Calculated properties

strontium calcium bismuth sulfide (Sr2Ca2Bi2S) (I4/mmm), (100) surface plane, 7.8 Å thick; PET-MAD-S 1.6 (machine-learned potential); γ_surf: 0.74 J/m2
zinc silicide (Zn2Si) (Fm-3m), +2% equibiaxial strain in (001), other strain components zero; PET-MAD-S 1.6 (machine-learned potential); lowest zone-center optical phonon frequency (negative if imaginary): 118.1 cm-1
Ag2HgGeSe2S2 (C2); r2SCAN+rVV10 and r2SCAN (remark: signs depend on the cell's orientation); e14: 0.18 C/m²; e16: -0.22 C/m²; e21: 0.00 C/m²; e22: 0.28 C/m²; e23: 0.56 C/m²; e25: 0.37 C/m²
Cd2 O1 S1 (I-42d), electrons as charge carriers; HSE06 with spin–orbit coupling; S at carrier concentration 1e+18 cm⁻³ and T = 300 K: -257 μV K⁻¹; S at carrier concentration 1e+19 cm⁻³ and T = 300 K: -96 μV K⁻¹; S at carrier concentration 1e+20 cm⁻³ and T = 300 K: -26 μV K⁻¹